Calculated properties

r2SCAN+U run on triclinic Ba₂CaO₁₄Si₄V₂ (P1) finished: electron mass parallel to the a-axis = 3.8 m0
DFT-r2SCAN run on monoclinic Na₂O₆PbSr₃ (C2/m) finished: electron effective mass in a direction tilted 9 degrees from the c axis = 0.41 m0, m_e* at 9° from the (100) plane normal = 0.47 m0, b-axis electron effective mass = 0.52 m0